Computed values

## Tl2SiS3 in C2/m
r2SCAN+rVV10 results
hole effective mass along the b axis: 0.37 m_e
m_h* (10° from c): 1.1 m_e
hole effective mass at 10° from the a* axis: 2.2 m_e

## Rb3Ag2SrF9 in C2/m
r2SCAN results
hole effective mass at 8° from the a* axis: 1.5 m_e
hole effective mass along the b axis: 3.0 m_e
m_h* (8° from c): 9.6 m_e

## K2B2Se3O10 in Pnma
r2SCAN results
hole mass parallel to the c-axis: 4.1 m_e
hole effective mass along the b axis: 8.2 m_e

## C16H11AgF2N3O2P in P-1
r2SCAN+rVV10 results
hole effective mass at 9° from the b axis: 6.4 m_e
m* of holes at 12° from the normal to (001): 17 m_e
hole effective mass at 9° from the a* axis: 24 m_e

## C10H8Cl2Cu2N2 in P21/c
r2SCAN+rVV10 results
hole eff. mass (a direction): 6.0 m_e
hole effective mass along the b axis: 49 m_e

## LiGaSnF6 in P312
r2SCAN results
hole effective mass m_h* in the (001) plane: 1.4 m_e
hole mass parallel to the c-axis: 0.95 m_e

## Cl1 O3 Re1 in P21/c
r2SCAN+rVV10 results
m* of holes at 3° from the normal to (001): 3.7 m_e
hole effective mass along the b axis: 5.2 m_e
m* of holes at 3° from the a-axis: 11 m_e

## O6 Pd1 V2 in C2/c
r2SCAN results
hole mass parallel to the c-axis: 1.2 m_e
hole effective mass along the b axis: 2.8 m_e
hole effective mass along a*: 4.8 m_e

## Bi2 Cs2 Li1 Lu1 in Ibam
r2SCAN+rVV10 results
hole eff. mass (a direction): 0.52 m_e
hole mass parallel to the c-axis: 0.70 m_e
hole effective mass along the b axis: 15 m_e

## Ca1 In2 Se4 in Cmcm
r2SCAN+rVV10 results
hole eff. mass (a direction): 0.89 m_e
hole effective mass along the b axis: 1.0 m_e
hole mass parallel to the c-axis: 1.3 m_e

## La1 Rb1 Se4 Si1 in P21
r2SCAN+rVV10 results
hole effective mass along the b axis: 0.26 m_e
m* of holes at 5° from the a-axis: 4.8 m_e
m* of holes at 5° from the normal to (001): 25 m_e

## Ag2 Be1 O4 Si1 in Pca21
r2SCAN results
hole mass parallel to the c-axis: 2.5 m_e
hole eff. mass (a direction): 3.2 m_e
hole effective mass along the b axis: 3.7 m_e